First-principles data

According to r2SCAN meta-GGA, a LaSi/Ga2AsP(001) stack has an interfacial energy of -0.45 J m-2.

At the r2SCAN+rVV10 level, AgI6InNa2 [R3] shows a DOS-weighted average of E − E_VBM over occupied I 5p states of -1.37 eV.

At the r2SCAN + spin-orbit coupling level, holes in F6GaInSn [P3m1] shows a largest ratio of power factor to scattering time at 300 K of 16 ×10¹⁰ W/(m K² s), a largest ratio of power factor to scattering time at 600 K of 24 ×10¹⁰ W/(m K² s) and a largest ratio of power factor to scattering time at 900 K of 25 ×10¹⁰ W/(m K² s).

According to HSE06+D3(BJ), CLa5 [R-3m] (remark: without LO-TO splitting) has an ω_max(Γ) of 364 cm-1.